Calculated properties

Task: estimate the EAM (force field) result for WNi5PtCu5 (Cm) (remark: doubtful: it relaxed to a cell whose proportions differ from the given one's by over 8%).
Answer: volume of the unit cell (24 atoms) 281.0 Å³

Task: estimate the SevenNet-l3i5 (machine-learned potential) result for CdSiN2 (P3m1).
Answer: volume of the unit cell (4 atoms) 49.35 Å³

Q: What does r²SCAN+D4 give for CsPbI2Br (Pnma)?
A: The volume of the unit cell is 904.6 Å³, the number of formula units Z is 4 and the volume per atom is 45.23 Å³.

Q: What does r2SCAN give for TiCo4Sn (F-43m)?
A: The volume of the unit cell (Z = 4) is 315.1 Å³.

Task: estimate the r²SCAN+U result for Am3 Mn4 O12 Y1 (Pm, monoclinic).
Answer: volume of the unit cell (20 atoms) 236.6 Å³ and volume per atom 11.83 Å³

Q: What does PET-OMAD-S (machine-learned potential) give for N2 V1 Y1 (R-3m, rhombohedral)?
A: The volume of the unit cell (hexagonal axes) is 129.9 Å³ and the number of formula units Z is 3.

Q: What does r2SCAN give for Os1 Ru1 Te4 (P2/m, monoclinic)?
A: The volume of the unit cell (Z = 1) is 138.9 Å³ and the volume per atom is 23.15 Å³.

Task: estimate the r²SCAN+U result for F6 Np1 Tl2 (Cmcm, orthorhombic).
Answer: volume of the unit cell 627.8 Å³, number of atoms in the cell 36 and volume per atom 17.44 Å³

Task: estimate the r2SCAN result for Ca4 Rh2 Zn3 (C2/m, monoclinic).
Answer: volume of the unit cell (Z = 2) 418.7 Å³ and volume per atom 23.26 Å³

Q: What does r2SCAN give for Ge3 Ni1 V12 (Pmmm, orthorhombic)?
A: The volume of the unit cell is 209.8 Å³ and the number of atoms in the cell is 16.

Task: estimate the r2SCAN result for B4 Os1 Pa1 (Cmmm, orthorhombic).
Answer: volume of the unit cell 250.1 Å³ and number of atoms in the cell 24

Q: What does PET-OMat-S (machine-learned potential) give for Al3 Ni1 Pt2 Ti3 (P-62m, hexagonal)?
A: The volume of the unit cell (Z = 1) is 138.1 Å³.

Task: estimate the PET-OMAD-S (machine-learned potential) result for In1 Sr1 (P63/mmc, hexagonal).
Answer: volume of the unit cell (8 atoms) 317.3 Å³ and volume per atom 39.66 Å³

Q: What does PBEsol give for Mo1 O8 Sr1 Tl2 W1 (R3m, rhombohedral)?
A: The volume of the unit cell (hexagonal axes, Z = 3) is 671.4 Å³ and the volume per atom is 17.21 Å³.

Task: estimate the r²SCAN+rVV10 result for I2 Nb1 Se2 (P-1, triclinic).
Answer: volume of the unit cell 303.2 Å³ and number of formula units Z 2

Q: What does vdW-DF-cx give for In1 La2 Si2 (Immm, orthorhombic)?
A: The volume of the unit cell is 245.0 Å³ and the number of atoms in the cell is 10.

Q: What does PET-OMat-S (machine-learned potential) give for Cs2 Mg1 P2 Sn1 (P-4m2, tetragonal)?
A: The volume of the unit cell is 273.6 Å³ and the number of atoms in the cell is 6.

Task: estimate the PBEsol result for Cd2B5O9I·H2O (P1, triclinic).
Answer: volume of the unit cell (Z = 1) 211.6 Å³

Task: estimate the PBE result for Mn2 S1 Te1 (P-6m2, hexagonal).
Answer: volume of the unit cell 78.36 Å³, number of atoms in the cell 4 and volume per atom 19.59 Å³

Q: What does r2SCAN give for C2 Rh1 Ta4 (Cmcm, orthorhombic)?
A: The volume of the unit cell (Z = 4) is 385.8 Å³.

Task: estimate the r²SCAN+rVV10 result for C3H4N2S (Pbca, orthorhombic).
Answer: volume of the unit cell 818.4 Å³ and number of formula units Z 8

Q: What does MACE-MPA-0 (machine-learned potential) give for O5 Ta1 V1 (Cmcm, orthorhombic)?
A: The volume of the unit cell (Z = 4) is 472.2 Å³ and the volume per atom is 16.86 Å³.

Q: What does PBEsol give for Mg3 Zn1 (Pm-3m, cubic)?
A: The volume of the unit cell is 78.93 Å³ and the number of formula units Z is 1.

Q: What does HSEsol give for Na3 Se4 Ta1 (I-42m, tetragonal)?
A: The volume of the unit cell (Z = 2) is 506.9 Å³.